Crystal & Symmetry & Case & Theory & Remark & Result \\
\hline
IrRu$_3$V$_2$ & P2/m & - & r²SCAN & - & reflectance at a wavelength of 450 nm 67 %; reflectance at a wavelength of 550 nm 69 %; reflectance at a wavelength of 633 nm 66 %; reflectance at a wavelength of 650 nm 66 % \\
Al$_2$Cu$_4$Y & I4/mmm & (101)-oriented surface, 11.9 Å slab & LDA & - & vacuum work function 4.88 eV \\
CaIrSiO6 & P-31c & - & r²SCAN & - & asymptotic Curie temperature -431 K \\
C$_{16}$H$_{17}$NO & P2$_1$ & - & r2SCAN+rVV10 & - & Pugh's ductility index (B/G) 1.96; P-wave velocity V$_P$ 4.06 km s⁻¹; transverse sound velocity 2.24 km s⁻¹; mean sound velocity v$_m$ 2.50 km s⁻¹; Debye temp. 363 K; minimum lattice thermal conductivity κ$_{min}$ 1.1 W/(m·K) \\
BeCdGe$_2$P$_4$ & I$\bar{4}$ & - & r2SCAN with spin–orbit coupling & - & Seebeck coefficient S of the undoped material at 600 K -118 μV/K; Seebeck coefficient S of the undoped material at 900 K -31 μV/K \\
B$_5$Eu$_2$Os$_3$ & C2 & - & r²SCAN & - & DOS at the Fermi level 0.57 per eV per atom \\
Hf$_2$In$_2$N & R$\bar{3}$m & - & PET-MAD-S 1.6 (machine-learned potential) & - & c$_{44}$ 49.69 GPa; ν$_H$ 0.247; speed of sound (longitudinal, polycrystalline) 4.183 km s⁻¹; transverse wave speed c$_T$ in a polycrystalline solid 2.424 km s⁻¹; Debye temperature from elastic constants 302.2 K \\
Pt2As & P63/mmc & - & r²SCAN & - & unscreened intraband plasma energy 5.05 eV; lowest principal unscreened plasma frequency 4.88 eV; lowest plasmon frequency 15.53 eV; −Re(ε)/Im(ε) at a wavelength of 633 nm 0.27; opaque-surface solar absorptance α$_{sol}$ 37 %; visible light transmittance of a 10 nm film 22 % \\
CaHI & P4/nmm & (001)-oriented surface, outermost layer I, subsurface Ca, from the bulk band edges & r2SCAN+rVV10 & - & surface ionization potential (IP) 6.44 eV \\
Co$_2$Fe$_4$NiPd & Amm2 & - & EAM (force field) & doubtful: it relaxed to a cell whose proportions differ from the given one's by over 8% & volume per atom 11.9 A^3/atom \\
Ag$_2$LaO$_4$ & I4$_1$/a & - & r²SCAN & - & principal component of the electric field gradient at the lanthanum site 2.23 ×10²¹ V/m²; asymmetry parameter η of the La EFG tensor 0.64; La quadrupolar coupling constant C$_Q$ (absolute value) 11.1 MHz; highest pure quadrupole resonance frequency of lanthanum 2.28 MHz; principal component of the electric field gradient at the silver site 5.85 ×10²¹ V/m²; asymmetry parameter η of the Ag EFG tensor 0.83 \\
RaAsF & Cmcm & - & r2SCAN+rVV10 & - & unscreened intraband plasma energy 3.41 eV; lowest principal unscreened plasma frequency 0.18 eV; lowest plasmon frequency 2.20 eV; energy width of the transparent range above the plasmon 0.77 eV; opaque-surface solar absorptance α$_{sol}$ 66 %; visible light transmittance of a 10 nm film 94 % \\
SnV & P6/mmm & - & PBEsol+DMFT & - & maximum long-time d-shell magnetic moment in the paramagnetic phase 0.483 μ_B; largest instantaneous d-shell moment m$_{inst}$ 1.978 μ_B; quasiparticle mass renormalization 1.552 \\
Cr2ZrO4 & I41/a & - & a test of r2SCAN's magnetic order (no splitting calculated) & not an altermagnet & mean AM spin splitting at the HSE06 level 0.000 eV \\
LaNi & Cmcm & no spin & r²SCAN & - & volume per atom 22.7 A^3/atom \\
CuGaRuZn & Pmmm & - & r²SCAN & - & E$_{form}$ -0.21 eV atom⁻¹ \\
Cu2GaAlSe4 & I-42m & Si on Ga's site, in the growth that favours it most & r2SCAN with HSE06 band edges & - & energy of formation for net charge +1 with the electron chemical potential at the VBM 0.04 eV; energy of formation for net charge 0 with the electron chemical potential at the VBM 1.39 eV; energy of formation for net charge -1 with the electron chemical potential at the VBM 2.90 eV \\
Mg2CdSe3 & Cc & Se vacancy, site 4a at 0.37 0.09 0.12 & HSE06 & - & (0/2+) transition level above the valence band 1.58 eV; (0/2+) transition level below the conduction band 1.30 eV \\
CSe$_2$ & Cmce & - & rVV10 & - & volume per atom 27.8 A^3/atom \\
SrTiO3 & P21/m & (11-1) surface, ending in O over 2 O & r²SCAN & - & E$_{surf}$ 0.64 J m-2 \\
lithium praseodymium promethium telluride Li3PrPm2Te6 & #12 & - & r2SCAN+rVV10 & 4f levels left out & energy above the convex hull 1 meV atom⁻¹; theoretical density 5.61 g/cm^3; formation energy with SOC -1.514 eV atom⁻¹ \\
Br$_6$CuI$_2$K & P$\bar{1}$ & - & r2SCAN+rVV10 & - & hole effective mass at 13° from the normal to the ac plane 1.2 m_e; hole eff. mass (9° from ab-plane normal) 4.7 m_e; hole effective mass at 10° from the a axis 6.9 m_e \\
Ag$_3$AuY$_4$ & P4/mmm & (104)-oriented surface, outermost layer Ag3AuY4, subsurface Ag3AuY4 & r²SCAN & - & surface relaxation Δz of the outer Y atoms (relative to the slab center, outward positive) 0.00 angstrom; surface relaxation Δz of the outer Au atoms (relative to the slab center, outward positive) -0.40 angstrom \\
B$_2$Cs$_2$Ga$_2$O$_7$ & P2$_1$/c & - & r²SCAN & - & energy above the convex hull 0.0 meV atom⁻¹; cohesion energy 5.35 eV atom⁻¹; theoretical density 4.22 g/cm^3 \\